Calculated properties

At the HSE06 + spin-orbit coupling level, S1 Sn1 (Cmcm, orthorhombic) shows an undoped Seebeck coefficient at 900 K in the density-of-states scattering model of -652 uV/K. At the r²SCAN + spin-orbit coupling level, P2 Sr1 (P21/c, monoclinic) (remark: The undoped crystal's own electrons and holes change the coefficient by 10 μV/K or more up to 10¹⁸ per cm³ at 900 K, and the second set's often at heavier doping and lower temperature too. Those values hang on the gap, and on giving electrons and holes the same relaxation time. r2SCAN usually makes a gap too narrow. HSE06 gives these bands a gap of 1.44 eV) shows an undoped Seebeck coefficient at 600 K in the density-of-states scattering model of -578 uV/K and an undoped Seebeck coefficient at 900 K in the density-of-states scattering model of -353 uV/K. At the HSE06 + spin-orbit coupling level, Bi2 Te3 (Fmm2, orthorhombic) shows an undoped Seebeck coefficient at room temperature in the density-of-states scattering model of -326 uV/K, an undoped Seebeck coefficient at 600 K in the density-of-states scattering model of -207 uV/K and an undoped Seebeck coefficient at 900 K in the density-of-states scattering model of -158 uV/K. At the r²SCAN + spin-orbit coupling level, ordered Mg0.25Hg0.75S (P-43m, cubic) (remark: The undoped crystal's own electrons and holes change the coefficient by 10 μV/K or more up to 10¹⁹ per cm³ at 900 K, and the second set's often at heavier doping and lower temperature too. Those values hang on the gap, and on giving electrons and holes the same relaxation time. r2SCAN usually makes a gap too narrow. HSE06 gives these bands a gap of 1.36 eV) shows an undoped Seebeck coefficient at 600 K in the density-of-states scattering model of -600 uV/K and an undoped Seebeck coefficient at 900 K in the density-of-states scattering model of -382 uV/K. According to r²SCAN + spin-orbit coupling, Cu2 Na1 Nb1 S4 (Ama2, orthorhombic) has an undoped Seebeck coefficient at 900 K in the density-of-states scattering model of -164 uV/K. At the HSE06 + spin-orbit coupling level, Cl1 H1 Lu1 (R-3m, rhombohedral) shows an undoped Seebeck coefficient at room temperature in the density-of-states scattering model of 56 uV/K, an undoped Seebeck coefficient at 600 K in the density-of-states scattering model of 101 uV/K and an undoped Seebeck coefficient at 900 K in the density-of-states scattering model of 96 uV/K. At the r²SCAN + spin-orbit coupling level, antiperovskite Rb3AuO (Pm-3m) (remark: The undoped crystal's own electrons and holes change the coefficient by 10 μV/K or more up to 10¹⁹ per cm³ at 300 K, up to 10²⁰ at 600 K and up to 10²¹ at 900 K, and the second set's often at heavier doping and lower temperature too. Those values, of which some even have their sign reversed, hang on the gap, and on giving electrons and holes the same relaxation time. r2SCAN usually makes a gap too narrow. HSE06 gives these bands a gap of 0.94 eV) shows an undoped Seebeck coefficient at room temperature in the density-of-states scattering model of -348 uV/K, an undoped Seebeck coefficient at 600 K in the density-of-states scattering model of -196 uV/K and an undoped Seebeck coefficient at 900 K in the density-of-states scattering model of -150 uV/K. At the HSE06 + spin-orbit coupling level, chalcopyrite CdSiAs2 (I-42d, tetragonal) shows an undoped Seebeck coefficient at 900 K in the density-of-states scattering model of -789 uV/K.